C7H6O4S in P21/c | r2SCAN+rVV10 | energy spacing of the two uppermost valence bands 0.00 eV
BaMoO4 in I41/amd | r2SCAN | energy spacing of the two uppermost valence bands 0.00 eV
C32H16I2N8Sn in P-1 | r2SCAN+rVV10 | energy spacing of the two uppermost valence bands 0.38 eV
Sc(NO3)2(OH)·3H2O in P-1 | r2SCAN+rVV10 | energy spacing of the two uppermost valence bands 0.00 eV
W2MoTe2Se4 in P3m1 | r2SCAN+rVV10 | energy spacing of the two uppermost valence bands 0.63 eV
Pr2(C2O4)(HPO3)2·4H2O in P-1 | r2SCAN | energy spacing of the two uppermost valence bands 0.06 eV
K3Ho(PO4)2 in P2_1/m | r2SCAN | energy spacing of the two uppermost valence bands 0.00 eV
TlLuSe2 in R-3m | r2SCAN+rVV10 | energy spacing of the two uppermost valence bands 0.95 eV
C12H7CuN6O2 in P21 | r2SCAN+rVV10 | energy spacing of the two uppermost valence bands 0.00 eV
CsNa2Tl3Cl6 in C2/m | r2SCAN+rVV10 | energy spacing of the two uppermost valence bands 0.46 eV
FrDyTe4 in P4/nbm | r2SCAN+rVV10 | energy spacing of the two uppermost valence bands 0.77 eV
RbAgScBr5 in C2/c | r2SCAN+rVV10 | energy spacing of the two uppermost valence bands 0.17 eV
CsRb2Bi in Fm-3m | r2SCAN+rVV10 | energy spacing of the two uppermost valence bands 0.00 eV
RbC3O3 in C2/m | r2SCAN | energy spacing of the two uppermost valence bands 0.11 eV
Ba2IrH5 in I4mm | r2SCAN | energy spacing of the two uppermost valence bands 2.28 eV
TmPS in Pnma | r2SCAN | energy spacing of the two uppermost valence bands 0.00 eV